{"formula": "α-GaF3", "case": "native gallium interstitial", "xc": "r2SCAN with HSE06 band edges", "remark": "further charges may be stable", "(3+/1+) charge transition level above the VBM [eV]": 5.40, "(3+/1+) charge transition level below the CBM [eV]": 2.35}
{"formula": "4H-CdBr2(0001) [4H polytype]/rhombohedral RbHoSe2(0001) junction", "xc": "r2SCAN+rVV10 with HSE06 band edges", "remark": "4f levels left out", "valence-band edge of CdBr2 above that of RbHoSe2 [eV]": -3.50, "conduction-band edge of CdBr2 above that of RbHoSe2 [eV]": -2.17}
{"formula": "FePt4Zn3", "sg": "Pmma", "xc": "r2SCAN", "μ_0M_s [T]": 0.39, "spin polarization ratio at the Fermi level [%]": -23}
{"formula": "Ta3Nb2V", "sg": "C2/m", "xc": "r2SCAN", "ΔH_f [eV/atom]": 0.01}